Computed values

YCo2Zn (R3m), (11-20) surface, 8.0 Å film / SevenNet-l3i5 (machine-learned potential) / E_surf 1.39 J/m2
δ-Pd2Al3 (P-3m1), (10-10) surface, 14.6 Å film / r2SCAN+rVV10 / E_surf 2.16 J/m2
Hg1 O8 Sm1 W2 (P-1), (001) slab / DFT-r2SCAN / E_surf 0.45 J/m2
Pt1 Ta5 (C2/m), (100) slab, 4.8 Å thin film / SG4 (remark: doubtful: it includes the strain energy of another functional's geometry) / E_surf 3.53 J/m2
ordered Ga0.5Al0.5N (Pna2_1), (120) slab / r2SCAN+rVV10 / E_surf 2.34 J/m2
Ir3Ga (P63/mmc), (11-20) surface / DFT-r2SCAN / E_surf 1.94 J/m2
La3Ta2N6 (I4/mmm), (001) surface / DFT-r2SCAN / E_surf 1.09 J/m2
Hf3 N8 V4 (P6_3/mmc), (11-23) slab / DFT-r2SCAN / E_surf 2.21 J/m2
Al2 La1 Pd2 (P4/nmm), (112) slab / DFT-r2SCAN / E_surf 1.19 J/m2
Ag1 As1 Au2 S4 (I-42m), (103) slab / DFT-r2SCAN (remark: perhaps lowered by a distortion) / E_surf 0.05 J/m2
Hf1 P1 V1 (Pnma), (112) slab / DFT-r2SCAN / E_surf 2.26 J/m2
Cl3 Cs1 Sc1 (P6_3/mmc), (10-10) slab, CsCl-terminated, with 2 Cl beneath / r2SCAN+rVV10 / E_surf 0.21 J/m2